crystal & space group & functional & bulk modulus [GPa] & measured \\
\hline
Ti5Ge2As2 & Cmce & r2SCAN meta-GGA & 138 & - \\
monoclinic Cu$_{3}$O$_{2}$F$_{2}$ & P2$_{1}$/c & r2SCAN meta-GGA & 95 & - \\
cubic magnesium orthosilicate & Fd-3m & r2SCAN+rVV10 & 195 & bulk modulus = 184 GPa (spinel, 300 K) \\
monoclinic KCu$_{2}$H$_{3}$Se$_{2}$O$_{10}$ & C2/m & r2SCAN meta-GGA & 53 & - \\
tetragonal Ba$_{2}$IrGaN & P4/mmm & HSE06 hybrid DFT & 63 & - \\
La4AsPS2 & P2/m & r2SCAN+rVV10 & 80 & - \\
tetragonal FeAlSi & I4mm & r2SCAN meta-GGA & 164 & - \\
orthorhombic bismuth niobate & Pnna & r2SCAN meta-GGA & 88 & - \\
tetragonal SrAgSF & P4/nmm & r2SCAN meta-GGA & 65 & - \\
rhombohedral Sc$_{3}$Cu$_{2}$Zn$_{7}$ & R-3m & r2SCAN meta-GGA & 101 & - \\
Fe3Au2 & I4/mmm & r2SCAN meta-GGA & 160 & - \\
orthorhombic CuAuS & Cmcm & r2SCAN meta-GGA & 69 & - \\
BaSr2LaPd & P4/mmm & r2SCAN meta-GGA & 23 & - \\
YbPo & Fm-3m & r2SCAN+rVV10 & 39 & - \\
AsBe2Br & I-42d, No. 122 & r2SCAN+rVV10 & 53 & - \\
tetragonal Nb$_{5}$Tl$_{2}$Te$_{2}$ & P4/mmm & DFT (PBEsol) & 60 & - \\